We ran GGA-PBEsol on YNiHgGe2 (I-4m2) (in the YNiHgSi2 lattice) (remark: without LO-TO splitting) and found that its highest zone-center phonon frequency is 326 cm⁻¹.

We ran r²SCAN on Li2PbTiO4 (Pmn21) and found that its energy above hull is 79 meV/atom, its cohesive energy is 5.14 eV/atom, its density is 5.32 g/cm³ and its formation energy with spin-orbit coupling is -2.350 eV/atom.

We ran r²SCAN on TaRhGa (P6_3/mmc) and found that its reflectance (450 nm) is 58 %, its reflectance (550 nm) is 55 %, its reflectance (633 nm) is 57 % and its reflectance (650 nm) is 58 %.

When hexagonal TlNiF3 is calculated with r2SCAN+U, the net magnetic moment is 0.13 μB per atom. As measured, it has a saturation moment per atom of 0.084 μB (6H, 77 K).

We ran r²SCAN on Sr2HfO4 (Pbam) and found that its lattice constant a is 6.047 Å, its lattice constant b is 10.25 Å, its lattice constant c is 3.352 Å, its density is 6.677 g/cm³ and its mean distance to the nearest neighbour is 2.209 Å.

We ran r²SCAN on Sr2AgGe (P21/m) and found that its interband ε2 (0.5 eV) is 7.1, its interband ε2 (0.75 eV) is 9.1, its interband ε2 (1 eV) is 16, its interband ε2 (1.25 eV) is 15, its interband ε2 (1.5 eV) is 19 and its interband ε2 (2 eV) is 14.

We ran r²SCAN on La5Mg8Si8 (C2/m) and found that its formation energy is -0.54 eV per atom.

When Ba3Ag2In9 (Immm) is calculated with r²SCAN, the states at the Fermi level is 0.28 per eV per atom.